Calculations on Ti2CuBe3 (R-3m) with r2SCAN meta-GGA yield a computed energy band gap of 0.0 eV.
Calculations on Sc2SeN (P4/mmm) with DFT (PBE) (remark: doubtful) yield a near-Fermi-level density of states (DOS, window half-width ≈ 0.4 eV) of 0.317 states/eV per atom.
With r2SCAN meta-GGA, we obtain for manganese carbodiimide (#194) a maximum local moment m$_{max}$ of 4.18 μB, a net magnetization of 0.00 T and a lowest energy among non-FM spin configurations, referenced to FM of -87 meV per magnetic atom.
Calculations on CH$_9$P$_2$O$_2$N (#1) with r2SCAN+D4 yield a ρ of 1.35 g/cc and an energy above the lowest-energy combination of other phases of 167 meV per atom.
Calculations on a CsRu$_2$S$_2$(001) slab (#139) (terminated at a different atomic plane) with DFT (PBE) yield an E$_{surf}$ of 0.5 J/m².
Calculations on Tl2PdAs2Se6 (P-3) with r2SCAN+rVV10 (remark: without LO-TO splitting) yield a highest optical phonon frequency at Γ of 272 cm-1.
With PW91, we obtain for TiSiN (#109) a near-Fermi-level density of states (DOS, window half-width ≈ 0.2 eV) of 0.767 states/eV per atom.
With r2SCAN meta-GGA, we obtain for full-Heusler Ru$_2$HfAl a cell volume per atom of 15 Å³/atom.